| crystal | symmetry | system | theory | result |
|---|---|---|---|---|
| Pb3CdSnTe5 | Cm | (010) surface, 9.0 Å film | GGA-PBEsol | surface electron affinity 3.97 eV |
| stibioclaudetite (SbAsO3) | - | vanadium at the arsenic position, optimal growth conditions for forming the defect | r2SCAN+rVV10 with HSE06 band edges | formation energy with Fermi level at valence band top (charge +1) 0.42 eV; formation energy with Fermi level at valence band top (charge 0) 2.41 eV; formation energy with Fermi level at valence band top (charge -1) 5.75 eV; formation energy with Fermi level at valence band top (charge -2) 9.18 eV; formation energy with Fermi level at valence band top (charge -3) 13.14 eV |
| trigonal Na2K3RbSb2 | No. 156 | - | LC-ωPBE | elastic constant C33 29.04 GPa; elastic constant C44 8.75 GPa; Poisson's ratio (Hill average) 0.230; longitudinal speed of sound in a polycrystal 3.401 km/s; transverse speed of sound in a polycrystal 2.013 km/s; elastic Debye temperature 198.1 K |
| rhombohedral Al12Pt6Li2K | No. 166 | - | r²SCAN | volume 17.8 Å³/atom |
| tetragonal RuNi2Sc5 | No. 140 | - | r²SCAN | colour CIELAB (L*) 77; colour CIELAB (a*) 2; colour CIELAB (b*) -1; colour CIELAB (C*) 3 |
| monoclinic PdTi2Ge2 | No. 12 | - | r²SCAN | nearest neighbours (Ge–Ge) 2.40 Å; nearest neighbours (Pd–Ge) 2.40 Å; nearest neighbours (Ti–Ge) 2.63 Å |
| C | Fd-3m | interstitial H, in the growth that favours it most | r2SCAN with HSE06 band edges | formation energy with Fermi level at valence band top (charge +1) 4.12 eV; formation energy with Fermi level at valence band top (charge 0) 5.66 eV; formation energy with Fermi level at valence band top (charge -1) 9.61 eV |
| triclinic MnTl2NaBr6 | No. 2 | - | r2SCAN+U+rVV10 | effective density of valence states at 300 K 2.1e+20 per cm³; distance to the next valence band of its spin 0.01 eV; distance to the valence top of the other spin 0.07 eV |